First-principles data

Compound  Symmetry  Case  Theory  Remark  Result
diamond cubic elemental silicon  Fd-3m, no. 227  As_Si–As_Si pair  HSE06  -  complex binding energy (energy cost of separating the pair) for As_Si^• + As_Si^• ⇌ (As_Si–As_Si)^•• -0.72 eV; complex binding energy (energy cost of separating the pair) for As_Si^• + As_Si^• + e⁻ ⇌ (As_Si–As_Si)^• -0.14 eV; complex binding energy (energy cost of separating the pair) for As_Si^• + As_Si^• + 2 e⁻ ⇌ (As_Si–As_Si)^× 0.16 eV
hexagonal La2O3  P-3m1  Zr on La's site next to a vacancy of O  PBE0  -  complex binding energy (energy cost of separating the pair) for Zr_La^• + v_O^•• ⇌ (Zr_La–v_O)^••• 0.59 eV; complex binding energy (energy cost of separating the pair) for Zr_La^• + v_O^• ⇌ (Zr_La–v_O)^•• 0.23 eV; complex binding energy (energy cost of separating the pair) for Zr_La^• + v_O^× ⇌ (Zr_La–v_O)^• 0.26 eV
baddeleyite (zirconium(IV) oxide)  -  Ti_Zr–v_O pair  HSE06  the host may rearrange around Ti_Zr(+2)  complex binding energy (energy cost of separating the pair) for Fermi level at the host's own trapped hole's level 0.30 eV
hafnium(IV) silicate (HfSiO4)  I41/amd, no. 141  F_O–H_i pair  HSE06  -  complex binding energy (energy cost of separating the pair) for F_O^• + H_i^• ⇌ (F_O–H_i)^•• -0.27 eV; complex binding energy (energy cost of separating the pair) for F_O^• + H_i′ ⇌ (F_O–H_i)^× 1.35 eV